First-principles data

Within DFT-LDA, rocksalt plutonium arsenide (remark: other calculations of this phase find no net moment) is found to have a magnetic moment per formula unit of 4.97 μB. Ca2TeO5 [C2/c] was studied in r²SCAN, where its magnetic moment per formula unit equals 0.00 μB. Within WC, γ′-tetracobalt nitride is found to have a magnetic moment per formula unit of 6.17 μB. BiCu4O3 [Cc] was studied in r2SCAN+rVV10, where its magnetic moment per formula unit equals 0.00 μB. Within r²SCAN, La4VP2Se [P2/m] (remark: not the ground state) is found to have a magnetic moment per formula unit of 4.24 μB. EuFCl [P4/nmm] was studied in HSE, where its magnetic moment per formula unit equals 7.00 μB. HfSnO4 [Pnc2] was studied in r2SCANh, where its magnetic moment per formula unit equals 0.00 μB. PrAl2Si2 [P-3m1] was studied in HSE (remark: other calculations of this phase find no net moment), where its magnetic moment per formula unit equals 2.10 μB. Within optB86b-vdW, SiSe (silicon monoselenide) [Pnma] is found to have a magnetic moment per formula unit of 0.00 μB. Within r²SCAN, CsBiMoO5 [P2/c] is found to have a magnetic moment per formula unit of 0.00 μB. r-BN [R3m] was studied in r2SCAN+rVV10, where its magnetic moment per formula unit equals 0.00 μB. Within r2SCAN+U, FeV3O9 [P6/mcc] is found to have a magnetic moment per formula unit of 0.00 μB.